Formula; Symmetry; Functional; Result; experimental value
Ba₂PbTeO₆; C2/m; r²SCAN shifted to the HSE06 gap; "n_∞ 2.10; ε_∞ 4.41; real refractive index (589 nm) 2.17; static electronic birefringence 0.035; birefringence (λ = 589 nm) 0.042; reciprocal dispersive power 20"; -
Tl4Mo5O17; P-1; r²SCAN shifted to the HSE06 gap; "n_∞ 2.20; ε_∞ 4.84; real refractive index (589 nm) 2.29; static electronic birefringence 0.080; birefringence (λ = 589 nm) 0.086; reciprocal dispersive power 17"; -
NaTi₂V₃O₁₂; R3̄c; r²SCAN shifted to the HSE06 gap; "n_∞ 2.10; ε_∞ 4.41; real refractive index (589 nm) 2.20; static electronic birefringence 0.026; birefringence (λ = 589 nm) 0.035; reciprocal dispersive power 15"; -
WP₄O₁₂; C2/c; r²SCAN+U shifted to the HSE06 gap; "n_∞ 1.68; ε_∞ 2.83; real refractive index (589 nm) 1.71; static electronic birefringence 0.047; birefringence (λ = 589 nm) 0.064; photon energy hν at the 1 per micron onset of direct absorption 3.67 eV"; -
SrB₂Se₄; Cc; r²SCAN shifted to the HSE06 gap; "n_∞ 2.34; ε_∞ 5.47; real refractive index (589 nm) 2.46; static electronic birefringence 0.122; birefringence (λ = 589 nm) 0.139; reciprocal dispersive power 14"; -
CsTe₄; P2₁/c; r²SCAN+rVV10 shifted to the HSE06 gap; "n_∞ 3.63; ε_∞ 13.1; real refractive index (589 nm) 4.08; static electronic birefringence 1.189; birefringence (λ = 589 nm) 2.008; photon energy hν at the 1 per micron onset of direct absorption 1.09 eV"; -
C₁₂H₁₇IO₃; P2₁; r²SCAN+rVV10 shifted to the HSE06 gap; "n_∞ 1.67; ε_∞ 2.79; real refractive index (589 nm) 1.70; static electronic birefringence 0.129; birefringence (λ = 589 nm) 0.143; reciprocal dispersive power 38"; -
WO₃; P4̄2₁m; r²SCAN shifted to the HSE06 gap; "n_∞ 2.25; ε_∞ 5.07; real refractive index (589 nm) 2.37; static electronic birefringence 0.165; birefringence (λ = 589 nm) 0.225; reciprocal dispersive power 14"; WO3 (P21/c): refractive index = 2.5 (single crystal, 298 K, mean of principal indices, modified Chaulnes method), electronic permittivity = 5 (300 K), size of the birefringence = 0.42 (single crystal, 298 K, maximum birefringence, modified Chaulnes method)
Sr₂CrSbO₆; P2₁/c; r²SCAN+U shifted to the HSE06 gap; "n_∞ 1.97; ε_∞ 3.86; real refractive index (589 nm) 2.00; static electronic birefringence 0.012; birefringence (λ = 589 nm) 0.012; reciprocal dispersive power 36"; -
CaAlF₅; Immm; r²SCAN shifted to the HSE06 gap; "n_∞ 1.37; ε_∞ 1.89; real refractive index (589 nm) 1.38; static electronic birefringence 0.011; birefringence (λ = 589 nm) 0.011; reciprocal dispersive power 120"; -
Ag5BiTe4; Pmmn; r²SCAN shifted to the HSE06 gap + spin-orbit coupling; "n_∞ 4.37; ε_∞ 19.1; real refractive index (589 nm) 4.22; static electronic birefringence 1.359; birefringence (λ = 589 nm) 0.906; photon energy hν at the 1 per micron onset of direct absorption 0.69 eV"; -
P3-NaVS₂; -; r²SCAN shifted to the HSE06 gap; "n_∞ 2.80; ε_∞ 7.82; real refractive index (589 nm) 2.77; static electronic birefringence 0.893; birefringence (λ = 589 nm) 0.553; photon energy hν at the 1 per micron onset of direct absorption 1.68 eV"; -
NiIn(BO₃)₂; P1̄; r²SCAN+U shifted to the HSE06 gap; "n_∞ 2.22; ε_∞ 4.91; real refractive index (589 nm) 2.67; static electronic birefringence 0.611; birefringence (λ = 589 nm) 1.041; photon energy hν at the 1 per micron onset of direct absorption 2.13 eV"; -
Cs₃Tl₃PbBr₈; R3̄m; r²SCAN shifted to the HSE06 gap + spin-orbit coupling; "n_∞ 1.89; ε_∞ 3.56; real refractive index (589 nm) 1.96; static electronic birefringence 0.017; birefringence (λ = 589 nm) 0.023; reciprocal dispersive power 16"; -
KRaCl₃; R3̄; r²SCAN+rVV10 shifted to the HSE06 gap; "n_∞ 1.58; ε_∞ 2.51; real refractive index (589 nm) 1.60; static electronic birefringence 0.012; birefringence (λ = 589 nm) 0.013; reciprocal dispersive power 47"; -
AgSCl5; Imma; r²SCAN+rVV10 shifted to the HSE06 gap; "n_∞ 2.38; ε_∞ 5.67; real refractive index (589 nm) 2.99; static electronic birefringence 0.534; birefringence (λ = 589 nm) 1.010; photon energy hν at the 1 per micron onset of direct absorption 2.01 eV"; -